Within r2SCAN + spin-orbit coupling, Ca2Sb2S5 in P21/c is found to have a conductivity-to-relaxation-time ratio (undoped, most conductive direction, 900 K) of 0.00071 ×10¹⁸ per Ω m s, an electrical conductivity divided by relaxation time (undoped, second-best conducting axis, 900 K) of 0.00034 ×10¹⁸ per Ω m s and a σ/τ (no doping, third principal direction, T = 900 K) of 3.1e-06 ×10¹⁸ per Ω m s.
Within DFT (r2SCAN), MoMnB2 in Amm2 is found to have a modulus of rigidity of 191 GPa, an elastic modulus (E) of 460 GPa, a Poisson's ratio of 0.20, a crystal density of 7.49 g/cm³, a bulk modulus under hydrostatic loading of 255 GPa and a universal anisotropic index of 0.05.
Within hybrid DFT (HSE06), the CaFe2Ti2(PO4)6 (01-12) surface in R3 (top layer CaO (out of CaO3), then O, from the bulk band edges) is found to have a CBM depth below vacuum of 7.03 eV.
the SrV2O5 (010) surface in Pmmn (top layer O, then V, O and SrO, from the bulk band edges) was studied in r2SCAN+U, where its surface ionization potential (IP) equals 5.25 eV.
Within DFT (r2SCAN), Zr4MnCu3 in P4/mmm is found to have a lightness in the CIE L*a*b* color space of 74, a color coordinate a* of 3, a yellowness (b*) of 6 and a chroma C* of 7.
Within DFT (r2SCAN), La3Rh2B2N3 in I4/mmm is found to have a mean ε2 over 800–2500 nm (interband only, no Drude term) of 3.5.
GaAs0.0625Sb0.9375/In0.625Ga0.375As on InP(001) was studied in HSE06 + spin-orbit coupling, where its CBM of the second layer relative to the first layer equals -0.902 eV, its VBM of the first layer relative to the second layer equals 0.750 eV, its calculated Eg(first layer) equals 0.688 eV and its calculated Eg(second layer) equals 0.536 eV.
Within r2SCAN+rVV10, KAgSn2I6 in R3 is found to have a principal EFG component Vzz at the K site of 0.22 ×10²¹ V/m², a (Vxx − Vyy)/Vzz at the K site of 0.00, an absolute value of the nuclear quadrupole coupling constant of potassium of 0.317 MHz, a highest-frequency K NQR line of 0.158 MHz, a principal EFG component Vzz at the Ag site of -0.056 ×10²¹ V/m² and a (Vxx − Vyy)/Vzz at the Ag site of 0.00.